Simulation summary

DFT (r2SCAN) predicts that SrMg₂InGe [I4mm] has a volumetric mass density of 4.221 g/cm^3, an average nearest-neighbor distance of 2.910 Å, an a-axis length of 4.588 Å, a lattice parameter c of 36.30 Å and a mean In-site bond distance (CN = 5) of 2.890 Å.

PET-OMat-S (machine-learned potential) gives CdPt₅As [P4/mmm] (on the lattice of CdPt5P) a minimum optical phonon frequency ω_min at the Γ point (imaginary modes negative) of 66.00 1/cm.

r2SCAN+U predicts that Mg₂V₃O₈ [C2/m] has an electron effective mass in a direction tilted 4 degrees from the c axis of 2.0 m0, an electron mass in a direction 4° away from the perpendicular to the b–c plane of 8.8 m0 and an electron effective mass m_e* along the b direction of 11 m0.

DFT (r2SCAN) gives B2 PdAl a volume-normalized absorption cross section of a small nanosphere in water (400–700 nm) of 34 μm²/μm³ and a volume-normalized absorption cross section of a small nanosphere in water (700–1350 nm) of 0.94 μm²/μm³.

r2SCAN+rVV10 gives SrErInCl6 [P-31c] (remark: 4f levels left out) an energy above the hull (EAH) of 56 meV per atom and a volumetric mass density of 3.38 g/cm^3.

DFT (r2SCAN) gives GaCr₃HfSe₈ [R3m] (at 600 K) a median free path ℓ of the phonons that carry heat of 67 nm, a median group velocity v_g of the heat carriers of 2.2 km/s and a median relaxation time of heat-carrying phonons of 27 ps.

vdW-DF gives HgMgSe2 [R3m] an atomic volume of 30 Å³ per atom.

DFT (PBEsol) gives TaNi5 [Cmmm] (-1.5% biaxial strain in the (001) plane) an atomic volume of 11 Å³ per atom.

r2SCAN+U predicts that Mg₂FeO₄ [Fd3̄m] has a real part of the dielectric constant at a wavelength of 633 nm of 0.10 and a dielectric loss factor ε″ at 633 nm wavelength of 0.20.

DFT (PBEsol) gives a neutral O vacancy (6-fold site) in Ba3Y2MoO9 [P-3m1] (30-atom cell, from the pure elements) a formation enthalpy of 4.9 eV.

DFT (r2SCAN) predicts that LaHfO₂N [I2₁2₁2₁] has a refractive index for light polarized along the a axis of 2.487, a refractive index n_b (E ∥ b) of 2.398 and an index of refraction for c-polarized light of 2.345.

DFT (r2SCAN) gives LaVON [P4/nmm] a bulk modulus of 131 GPa.

TM predicts that CaLaZn [I4mm] (+1.6% uniaxial strain along [100], other dimensions held) has a computed electronic band gap of 0.0 eV.

DFT (r2SCAN) gives Sc2ZnAl [Fm-3m] a R at λ = 450 nm of 51 %, a R at λ = 550 nm of 55 %, a R at λ = 633 nm of 59 % and a R at λ = 650 nm of 59 %.

r2SCAN+U+rVV10 predicts that Ag₃Co₂Br₈ [C2/m] has a first-neighbor distance r(Co–Br) of 2.40 Å and a first-neighbor distance r(Ag–Br) of 2.67 Å.

r2SCAN+rVV10 predicts that BaAg₅Se₄ [Immm] has a bulk modulus of 54 GPa.